Calculated properties

[r²SCAN+rVV10] NiPtGe₄ in P2₁2₁2, No. 18, 2 + 2 superlattice: volume = 16 Å³/atom
[r2SCAN] Mg6AgGa3 in P21/m: states at the Fermi level per eV per atom of its element (Ag 4d) = 0.034, states at the Fermi level per eV per atom of its element (Ga 4s) = 0.10, states at the Fermi level per eV per atom of its element (Ga 4p) = 0.44
[r2SCAN] HfGe in Cmcm, No. 63: density = 11.54 g/cm³, energy above competing phases = 23 meV/atom, cohesive energy = 5.83 eV/atom, states at Fermi level = 0.30 per eV per atom
[r2SCAN] TaNi₅Pt₆ in Cmmm, No. 65: net magnetic moment = 0.4 μB/atom
[r2SCAN] MnFe₃ in Fm-3m, No. 225: plasma frequency = 5.64 eV, rms Fermi velocity = 4.12 ×10⁵ m/s, resistivity times mean free path = 8.26 ×10⁻¹⁶ Ω m², spin polarisation of current = 43 %
[BLYP+D3] CClN in I4mm, No. 107, at 4.5 GPa: mean electron effective mass = 1.10 m_e
[r2SCAN] Lu₂Be₂CoAlO₈ in P2₁/c, No. 14: bulk modulus = 199 GPa
[r2SCAN] Rb₂SeO₄ in Pnma, No. 62: nearest neighbours (Se–O) = 1.64 Å, nearest neighbours (Rb–O) = 2.83 Å
[HSE06] NiCuAl2 in P-6m2: computed band gap = 0.0 eV
[r2SCAN] CsRuV₂O₈ in C2/m, No. 12: net magnetic moment = 0.0 μB/atom
[r²SCAN+U+rVV10] Ca₂MnBr₆ in P-31m, No. 162: distance to the next valence band of its spin = 0.00 eV
[r²SCANh] Be₈Sn₇CAs₁₂P₄ in P1, No. 1: computed band gap with spin-orbit coupling = 0.99 eV, density = 4.90 g/cm³, energy above competing phases = 128 meV/atom